| compound | symmetry | theory | tensile strain at maximum stress [%] | ideal tensile strength along ⟨100⟩ [GPa] |
|---|---|---|---|---|
| MnV2O4 | Fd-3m | DFT-r2SCAN | 28 | 31.5 |